fcc Ar (space group Fm-3m) by DFT-LDA -> elastic modulus C44 4.67 GPa, ν_VRH 0.302 [measured: C44 1.17 GPa (fcc, single crystal, 82 K, Brillouin scattering), Poisson's ratio 0.25 (solid, 0 K, sonic)]
Sr2CoZnO2Se2 (space group P3m1), -1% uniaxial strain along [11-20] by HSE06 hybrid DFT (remark: not the ground state) -> magnetic moment per atom 0.38 μ_B/atom
thallium scandium protactinium sulfide Tl3Sc3PaS8 (space group R-3m, no. 166), absolute temperature 600 K by r2SCAN+rVV10 -> median group velocity of heat-carrying phonons along the direction of lowest thermal conductivity 1.0 km s⁻¹, median phonon scattering time for heat-carrying modes in the direction of poorest heat conduction 5.6 ps
gold tin antimonide Au4SnSb (space group F-43m, no. 216) by r2SCAN meta-GGA -> N(EF) with SOC 0.30 per eV per atom
Hg3S2Se (space group Cmc21, no. 36), (010) facet, slab thickness = 7.3 Å by r2SCAN meta-GGA -> calculated Eg^dir 0.982 eV
Ca2CuIn8 (space group P4/mmm) by r2SCAN meta-GGA -> absorption cross section per unit volume of a small sphere in water from 400 to 700 nm 11 μm²/μm³, absorption cross section per unit volume of a small sphere in water from 700 to 1350 nm 2.3 μm²/μm³
intermetallic Pd3Zn (space group Pmmn, no. 59) by r2SCAN meta-GGA -> avg. Bader vol. (Pd) 15.7 Å3, avg. Bader vol. (Zn) 11.2 Å3
samarium gallium telluride Sm2Ga2Te (space group R-3m, no. 166) by HSE06 hybrid DFT (remark: 4f moments left out) -> magnetic moment per atom 0.00 μ_B/atom
PtLa6P2S3 (space group C2/m, no. 12) by r2SCAN+rVV10 -> Vzz(P) 0.57 ×10²¹ V/m², (Vxx − Vyy)/Vzz at the P site 0.22
La2Si2O7 (space group C2/m, no. 12), nitrogen dopant on an oxygen site, 2c site (0, 0, 0.5), most favorable growth conditions for this defect by r2SCAN with HSE06 band edges -> E_f(q = 0, EF = E_VBM) 2.19 eV, E_f(q = -1, EF = E_VBM) 4.57 eV
rubidium lead sulfide Rb2PbS2 (space group P21/c, no. 14) by r2SCAN+rVV10 -> E_form -1.05 eV atom⁻¹
Ni3Ge in contact with ZnSe(110) by r2SCAN meta-GGA -> interface energy E_int 1.57 J/m²
Ba3SbO (space group Pm-3m, no. 221) by r2SCAN+rVV10 -> E_form -1.81 eV atom⁻¹
silver copper vanadium oxide AgCu3V4O12 (space group Im-3, no. 204) by r2SCAN meta-GGA (remark: has imaginary modes) -> most negative phonon frequency -132 cm-1
intermetallic MgRu2Sn (space group P4/mmm, no. 123) by r2SCAN meta-GGA -> site-projected magnetic moment of Ru 0.20 μB
manganese gallium carbide Mn6Ga2C (space group P4/mmm, no. 123) by r2SCAN meta-GGA -> intermediate-to-maximum principal plasma frequency ratio 1, planar-surface αs 48 %, light transmittance τv of a layer of thickness 10 nm under daylight illumination 26 %, quasi-static Q_LSPR (−ε1/ε2) at 633 nm 0.00, spectral reflectance at 633 nm 49 %, difference in reflectivity between polarization directions at a wavelength of 633 nm 11 points